Ca3Sc2Se6O18 (R-3c) / DFT-r2SCAN / phonon entropy at 50 K: 49 J/(mol K) / phonon entropy at 100 K: 171 J/(mol K) / phonon entropy at 200 K: 418 J/(mol K) / phonon entropy at 298 K: 618 J/(mol K) / phonon entropy at 600 K: 1050 J/(mol K) / phonon entropy at 1000 K: 1401 J/(mol K)
Co2LaSi2 (P4/nmm) / DFT-r2SCAN / energy above the ground-state hull: 94 meV atom⁻¹ / E_coh: 5.10 eV per atom / DOS at EF: 0.68 per eV per atom / Sommerfeld parameter γ from the bare DOS at EF: 8.05 mJ/(mol K²) / density ρ: 6.58 g/cm3
Ga2ZnPt2Y (P-3m1) / DFT-r2SCAN / energy above the ground-state hull: 43 meV atom⁻¹ / E_coh: 4.64 eV per atom / DOS at EF: 0.38 per eV per atom / Sommerfeld parameter γ from the bare DOS at EF: 5.46 mJ/(mol K²) / density ρ: 10.76 g/cm3 / heat of formation with spin-orbit effects included: -0.851 eV per atom
RbCuO (I4/mmm) / DFT-r2SCAN / phonon entropy at 50 K: 16.8 J/(mol K) / phonon entropy at 100 K: 42.3 J/(mol K) / phonon entropy at 200 K: 78.6 J/(mol K) / phonon entropy at 298 K: 103.5 J/(mol K) / phonon entropy at 600 K: 151.8 J/(mol K) / phonon entropy at 1000 K: 189.0 J/(mol K)